We ran HISS on tetragonal U3Si2C2 [I4/mmm, No. 139] (remark: doubtful: it relaxed to a cell whose proportions differ from the given one's by over 8%) and found that its cell volume is 251.9 Å³, its number of atoms in the cell is 14 and its volume per atom is 17.99 Å³.
We ran DFT-PBE on NaCl-type cadmium telluride (remark: doubtful) and found that its cell volume is 227.7 Å³, its number of formula units Z is 4 and its volume per atom is 28.46 Å³.
We ran DFT-r2SCAN on orthorhombic TiNb3B4 [Pmm2, No. 25] and found that its cell volume (Z = 1) is 89.60 Å³.
We ran DFT-PBE on fluorite hafnium dihydride and found that its cell volume (Z = 4) is 105.1 Å³.
When CaNbIr [P4/nmm] is calculated with DFT-r2SCAN, the cell volume is 140.5 Å³ and the number of atoms in the cell is 6.
When rock-salt yttrium nitride is calculated with DFT-r2SCAN, the cell volume is 117.4 Å³, the number of atoms in the cell is 8 and the volume per atom is 14.67 Å³.
When cubic Ra2LaPO6 [Fm-3m, No. 225] is calculated with DFT-PBEsol, the cell volume is 564.3 Å³ and the number of formula units Z is 4.
We ran DFT-HSE06 on hexagonal CaTiB4 [P6/mmm, No. 191] and found that its cell volume (Z = 1) is 60.54 Å³.
When gold (Au) is calculated with rev-vdW-DF2, the cell volume is 70.18 Å³, the number of atoms in the cell is 4 and the volume per atom is 17.55 Å³.
When B2 thallium(I) bromide is calculated with MS2, the cell volume (2 atoms) is 61.83 Å³.
We ran DFT-r2SCAN on cubic PbCl3 [Fm-3m, No. 225] and found that its cell volume (32 atoms) is 1239 Å³ and its volume per atom is 38.72 Å³.
We ran MACE-MPA-0 (machine-learned potential) on monoclinic SrMgO4 [C2, No. 5] and found that its cell volume (12 atoms) is 152.3 Å³.